crystal, space group, case, method, calculated excess of a free layer's least direct gap over its band gap [eV], depth of a free layer's highest filled level below the vacuum's [eV], step in the vacuum level across a free layer [eV], calculated excess of a free layer's band gap over the crystal's [eV], net moment of a free layer [μB per nm²]
ZrBrCl, #186, -, r2SCAN+rVV10, 0.61, 4.03, 0.36, 0.24, 0
TaCu2LiSe4, #121, -, vdW-DF-cx, 0.09, 5.46, 0.00, 0.23, 0
SbAsTeS, #11, -, r2SCAN+rVV10, 0.02, 4.96, 0.00, 0.45, 0
magnesium borohydride, #164, orbitals: B H Mg, r2SCAN+rVV10, 0.05, 8.96, 0.00, 0.86, 0